Calculated properties

We ran CHGNet 0.3.0 (machine-learned potential) on LiCd2GaS4 (space group No. 82) (+4.5% isotropic strain within the (001) plane) and found that its energy relative to the unstrained cell is 7.749 meV/atom and its mean in-plane stress, positive in tension is 1.168 GPa.
When Ni3P2 (space group No. 115) (+3% uniaxial strain parallel to [100]) is calculated with SevenNet-l3i5 (machine-learned potential), the energy relative to the unstrained cell is 2.733 meV/atom and the uniaxial stress, positive in tension is 2.489 GPa.
We ran PET-OMAD-S (machine-learned potential) on Ti2CoPd2Si4 (space group No. 164) (uniaxial ε_[11-20] = +1.6%, ε⊥ = 0) and found that its energy relative to the unstrained cell is 2.785 meV/atom and its uniaxial stress, positive in tension is 3.575 GPa.
When Hg2Cd6S7Se (space group No. 156) (+2% (11-20) biaxial strain, out-of-plane dimension fixed) is calculated with Stillinger-Weber (force field), the energy relative to the unstrained cell is 9.052 meV/atom and the mean in-plane stress, positive in tension is 2.772 GPa.
When SnGe3SeTe3 (space group Pm) (-0.5% biaxial strain in the (001) plane) is calculated with r2SCAN+rVV10+SOC, the energy relative to the unstrained cell is 0.336 meV/atom and the mean in-plane stress, positive in tension is -0.388 GPa.
We ran GFN1-xTB (tight binding) on laitakarite (Bi4Se3) (space group R-3m) (+2.4% uniaxial strain along [0001]) and found that its energy relative to the unstrained cell is 1.756 meV/atom and its uniaxial stress, positive in tension is 0.862 GPa.
When Hf3ZrO8 (space group No. 115) (-1% isotropic strain within the (001) plane) is calculated with DFT (PBEsol), the energy relative to the unstrained cell is 4.478 meV/atom and the mean in-plane stress, positive in tension is -6.267 GPa.
We ran PET-MAD-S 1.6 (machine-learned potential) on Zn4SSe2Te (space group No. 25) ([100], [010] shear strain component = +1.2%) and found that its energy relative to the unstrained cell is 0.199 meV/atom and its shear stress is 0.231 GPa.